* In6TeO12 [R-3], Sn_In, in the growth limit that most favours this defect: r2SCAN with HSE06 band edges defect formation energy ΔHD,q (q = +1, EF = EV) -2.41 eV, defect formation energy ΔHD,q (q = 0, EF = EV) 0.45 eV
* Y3NbCo8 [R3m]: r2SCAN + SOC mL(Nb) with spins along the c direction -0.022 μ_B, orbital moment of Nb for a-axis magnetisation -0.023 μ_B
* Sr2ZnGe2OS6 [P-421m]: r²SCAN pressure coefficient of the band gap dE_g/dP 40.2 meV/GPa, calculated derivative of the band gap with respect to ln V -1.99 eV, calculated change in the smallest direct energy gap per unit volumetric strain -1.99 eV, hydrostatic bulk modulus 49.5 GPa
* Y2CuGa [P4/mmm]: r²SCAN formation energy -0.44 eV/atom